Mo3CaLi4O12 (No. 13) by DFT (r2SCAN) => unit cell volume 430.8 Å³, number of atoms in the cell 40
HfTi3CN3 (No. 160) by DFT-PBE => unit cell volume (hexagonal axes) 247.8 Å³, number of formula units Z 3, volume per atom 10.33 Å³
Zn5MgTe6 (No. 146) by DFT-PBEsol => cell volume (hexagonal axes, 36 atoms) 1033 Å³
half-Heusler BiMgCu by optB88-vdW => cell volume (12 atoms) 265.3 Å³
Mn2CaAs2 (No. 164) by SevenNet-l3i5 (machine-learned potential) (remark: not the ground state) => cell volume V (5 atoms) 96.98 Å³
Ti5CN4 (No. 166) by GFN1-xTB (tight binding) => unit-cell volume (hexagonal axes) 280.2 Å³, number of atoms in the cell 30
V2HfF8 (No. 12) by r2SCAN+U => volume of the unit cell 290.2 Å³, number of formula units Z 2
HfTaW2C4 (Cmmm) by DFT (r2SCAN) => volume of the unit cell 175.8 Å³, number of atoms in the cell 16
YAl3O6 (R3) by r2SCAN+rVV10 => conventional cell volume (hexagonal axes) 286.0 Å³, number of formula units Z 3
α-copper indium diselenide by N12 => volume of the conventional unit cell (Z = 4) 389.2 Å³
SiGe (No. 36) by DFT (LDA) => conventional cell volume 164.6 Å³, number of atoms in the cell 8
Zr2CuC (P63/mmc) by DFT (r2SCAN) => unit cell volume 127.4 Å³, number of formula units Z 2
CeCa2F8 (No. 12) by DFT (r2SCAN) => unit cell volume (Z = 2) 275.7 Å³
Zn4AuPt3 (No. 123) by DFT (r2SCAN) => unit-cell volume 116.3 Å³, number of atoms in the cell 8
Zr2Rh (I4/mcm) by MACE-MPA-0 (machine-learned potential) => cell volume V (12 atoms) 241.8 Å³
vacancy-ordered double perovskite cesium hexaiodotellurate by MS2 => unit cell volume (36 atoms) 1674 Å³